Calculated properties

PBEsol+DMFT predicts that TaVSSe3 [P3m1] has a largest lasting moment of a d shell in the paramagnet of 0.655 μB, a largest instantaneous moment of a d shell of 1.969 μB and a mass enhancement of the quasiparticles of 1.476.

PBEsol+DMFT gives AgCo3Ru [R3m] a largest lasting moment of a d shell in the paramagnet of 1.258 μB, a largest instantaneous moment of a d shell of 1.759 μB and a mass enhancement of the quasiparticles of 2.851.

PBEsol+DMFT predicts that Ga4Ni2ScLu [Amm2] has a largest lasting moment of a d shell in the paramagnet of 0.026 μB, a largest instantaneous moment of a d shell of 1.004 μB and a mass enhancement of the quasiparticles of 1.067.

PBEsol+DMFT gives Ni8Fe3Mn [Fmmm] (shear strain of +4.5% between the [001] and [010] directions) a largest lasting moment of a d shell in the paramagnet of 3.145 μB and a largest instantaneous moment of a d shell of 3.404 μB.

PBEsol+DMFT gives TiFeSb [P63mc] a largest lasting moment of a d shell in the paramagnet of 0.682 μB, a largest instantaneous moment of a d shell of 1.824 μB and a mass enhancement of the quasiparticles of 1.685.

PBEsol+DMFT predicts that GaAg2PdF6 (110) [P-1] (slab thickness = 6.5 Å) has a largest lasting moment of a d shell in the paramagnet of 0.935 μB and a largest instantaneous moment of a d shell of 1.027 μB.

PBEsol+DMFT predicts that H4CoO2Br2 [C2/m] has a largest lasting moment of a d shell in the paramagnet of 2.855 μB and a largest instantaneous moment of a d shell of 2.882 μB.

PBEsol+DMFT predicts that IrVHf2O8 [Cmm2] (cell parameters taken from Hf2NbIrO8) has a largest lasting moment of a d shell in the paramagnet of 0.138 μB and a largest instantaneous moment of a d shell of 1.540 μB.